Simulation summary

When Ba3Al2P4 (barium aluminum phosphide) in C2/c is calculated with r²SCAN+rVV10, the m_e*[001] is 0.96 m0, the conduction-band effective mass along b is 1.0 m0 and the conduction-band effective mass along the bc-plane normal is 1.8 m0. We ran DFT (r2SCAN) on NbMoS4 (niobium molybdenum sulfide) in R3m (remark: doubtful: the average over energy may be far from the value at the Fermi level itself, and can even change the other way) and found that its average DOS within approximately ±0.2 eV of the Fermi level is 0.439 states/eV per atom.